Compound, Space group, Method, Remark, Result
Cu2SiS3, Imm2, hybrid DFT (HSE06), -, unit cell volume 213.7 Å³; number of atoms in the cell 12
Li2CeP2, P-3m1, r2SCAN+rVV10, -, unit cell volume 98.40 Å³; number of formula units Z 1; volume per atom 19.68 Å³
Cs4NaPu3Br12, Im-3m, r2SCAN+rVV10, -, volume of the unit cell 1552 Å³; number of formula units Z 2
Pb2Zn2S3Se, P3m1, ωB97X, -, cell volume V 224.7 Å³; number of formula units Z 1
YPd2Bi, Pm-3m, DFT (PBEsol), -, unit cell volume (Z = 4) 328.8 Å³
ReAlB4, P6/mmm, hybrid DFT (HSE06), -, unit cell volume 50.54 Å³; number of atoms in the cell 6
L12 Ni3Fe, Pm-3m, DFT (r2SCAN), -, cell volume V 43.40 Å³; number of formula units Z 1
Zn3In2Se6, P3m1, r2SCAN+rVV10, -, unit cell volume 270.2 Å³; number of atoms in the cell 11
HgZnS2, P3m1, PET-OMAD-S (machine-learned potential), -, unit cell volume 88.36 Å³; number of formula units Z 1; volume per atom 22.09 Å³
B2NP, Pmn2_1, DFT (PBEsol), -, unit cell volume (8 atoms) 68.36 Å³
Cs2NaAcI6, Fm-3m, r2SCAN+rVV10, -, unit-cell volume 1966 Å³; number of atoms in the cell 40
WRuCoPt, Pmmm, DFT (PBEsol), -, volume of the conventional unit cell (4 atoms) 53.66 Å³; volume per atom 13.42 Å³
AuPdIn2, Pm, DFT (PBEsol), doubtful: it relaxed to a cell whose proportions differ from the given one's by over 8%, unit cell volume (Z = 1) 76.50 Å³
yttrium orthoaluminate, R32, MACE-MPA-0 (machine-learned potential), -, conventional cell volume (hexagonal axes) 351.6 Å³; number of atoms in the cell 30
LaRuCo2, C2/m, r2SCAN+rVV10, -, cell volume 149.9 Å³; number of formula units Z 2
LiMgVO4, Cmcm, DFT (PBEsol), -, cell volume 299.9 Å³; number of formula units Z 4
Al4Te2SeS, P3m1, PBE+D3(BJ), -, cell volume V 212.8 Å³; number of formula units Z 1
YGe2, I4_1/amd, GAM, -, cell volume (Z = 4) 266.2 Å³
Ca2MgHgAs4, I-4m2, DFT (r2SCAN), -, conventional cell volume (16 atoms) 363.3 Å³
CSn2SiO8, P3m1, DFT (PBEsol), -, cell volume (Z = 1) 239.8 Å³
CaPt2Ge2, P4/nmm, DFT (r2SCAN), -, unit-cell volume (20 atoms) 377.4 Å³
Cs2ThCl4IBr, Cm, SCAN+rVV10, -, cell volume V 651.5 Å³; number of formula units Z 2
Ru2Cu, P4/mmm, DFT (PBE), -, unit cell volume (Z = 1) 46.67 Å³
TiTaNbCo9, P4mm, MS2, -, unit cell volume 137.2 Å³; number of atoms in the cell 12; volume per atom 11.43 Å³